Simulation summary

| crystal | space group | system | method | result |
|---|---|---|---|---|
| H6 Li1 Ta2 | C2/m, monoclinic | - | r²SCAN | optical absorption per unit volume of a small spherical particle in water between 400 and 700 nm 19 μm²/μm³; optical absorption per unit volume of a small spherical particle in water between 700 and 1350 nm 7.1 μm²/μm³ |
| CdSO₄·H₂O | P2₁/c, monoclinic | 300 K | r²SCAN | percentage ratio of third-order to harmonic forces under classical thermal sampling 15 |